Simulation summary

IrS2 (iridium sulfide) in Pnma, vacant Ir site (Va_{Ir}), Wyckoff position 4c at (0.3, 0.25, 0.06), growth conditions giving the defect its lowest formation energy by r²SCAN with HSE06 band edges (remark: further charges may be stable) -> defect formation energy at the valence band maximum (q = -1) 1.87 eV, defect formation energy at the valence band maximum (q = -2) 2.74 eV, defect formation energy at the valence band maximum (q = -3) 3.85 eV
Mg6SnO8 (magnesium tin oxide) in Fm-3m by PBEsol+D3(BJ) -> Hill-averaged shear modulus GH 102.9 GPa, E_Hill 248.7 GPa, elastic modulus C11 252.2 GPa, elastic modulus C12 86.82 GPa, elastic modulus C44 119.2 GPa
LiSbO2 in P21/c by r²SCAN + spin-orbit coupling -> valence-band spin splitting Δv 0.00 meV, VB spin-splitting coefficient α 0.00 eV Å, SOC-induced conduction-band spin splitting 0.00 meV, spin-splitting strength α in the conduction band 0.00 eV Å
CsTbS2 in R-3m, (0001) surface, ending in half a plane of Cs over S, from the bulk band edges by HSE (remark: 4f levels left out) -> conduction band minimum below the vacuum level -0.69 eV